Pd2AuF6 (C2/m) by r²SCAN+rVV10 → in-plane m_e* 5.7 m0, n-type DOS effective mass 15 m0, CB effective density of states at 300 K 1.5e+21 cm^-3, energy separation to the next conduction band of the same spin 0.16 eV, hole effective mass 2.4 m0, intralayer hole effective mass 3.0 m0
CdH10C8O12 (P-1) by r²SCAN+rVV10 → in-plane m_e* 3.4 m0, n-type DOS effective mass 7.2 m0, CB effective density of states at 300 K 4.8e+20 cm^-3, gap to the next-higher conduction band 0.37 eV, hole effective mass 2.1 m0, intralayer hole effective mass 1.4 m0
GaAlS3 (P2_1/m) by r²SCAN+rVV10 → in-plane m_e* 0.46 m0, n-type DOS effective mass 0.84 m0, CB effective density of states at 300 K 1.9e+19 cm^-3, gap to the next-higher conduction band 0.00 eV, hole effective mass 1.2 m0, intralayer hole effective mass 0.88 m0
Au2F5 (C2/c) by r2SCAN → in-plane m_e* 0.71 m0, n-type DOS effective mass 4.5 m0, CB effective density of states at 300 K 2.4e+20 cm^-3, energy separation to the next conduction band of the same spin 0.00 eV, hole effective mass 3.2 m0, intralayer hole effective mass 4.0 m0